{"formula": "Ti2Co4Al3", "sg": "P-3m1", "xc": "PBEsol", "conventional cell volume (Z = 1) [Å³]": 110.8}
{"formula": "O9 V5", "sg": "C2/c", "xc": "r2SCAN", "conventional cell volume (56 atoms) [Å³]": 586.9}